Computed values

monoclinic Rb2Au2PuSe4 (C2/m)
functional: r2SCAN+rVV10
total spin moment: 0.00 μB/formula unit

orthorhombic MgAlPO (Cmc2_1)
functional: r2SCAN+rVV10
total spin moment: 0.00 μB/formula unit